Calculated properties

Within r2SCAN+rVV10, Dy(OH)2Cl in P2_1/m (300 K) is found to have a lattice thermal conductivity of 4.9 W/(m K), an isotopically pure lattice thermal conductivity of 5.0 W/(m K), a lattice thermal conductivity in 100 nm grains of 3.6 W/(m K), a lattice thermal diffusivity of 2.1 mm²/s and an isochoric heat capacity of 2.40 MJ/(m³ K).
Within r2SCAN with HSE06 band edges, interstitial Si in B-Ta2O5 in C2/c (in the growth that favours it most) (remark: further charges may be stable) is found to have a formation energy with Fermi level in mid gap of -3.74 eV.